According to r²SCAN, Cu<sub>4</sub>MgY (F-43m, no. 216) has a shear elastic modulus of 50 GPa and an E-modulus of 128 GPa. According to HSE06 with spin–orbit coupling, the AlP<sub>1−x</sub>Sb<sub>x</sub> (x = 0.5625)/In<sub>x</sub>Ga<sub>1−x</sub>P (x = 0.875) interface, (001) orientation, at the in-plane lattice constant of InP has an E<sub>v</sub>(AlP<sub>0.4375</sub>Sb<sub>0.5625</sub>) - E<sub>v</sub>(In<sub>0.875</sub>Ga<sub>0.125</sub>P) of 0.354 eV, a calculated energy gap of AlP<sub>0.4375</sub>Sb<sub>0.5625</sub> of 1.367 eV and a calculated energy gap of In<sub>0.875</sub>Ga<sub>0.125</sub>P of 1.345 eV. At the r2SCAN+rVV10 level, AsIn<sub>3</sub>Se<sub>3</sub> (Cm, no. 8) (absolute temperature 600 K) shows a frequency at 50% cumulative lattice thermal conductivity for 100 nm grains of 42 cm⁻¹ and a frequency at 90% cumulative lattice thermal conductivity for 100 nm grains of 79 cm⁻¹. According to HSE, AlGd<sub>3</sub>NiS<sub>7</sub> (P6<sub>3</sub>, no. 173) has a calculated smallest valence-to-conduction band separation at the same k-point of 2.98 eV.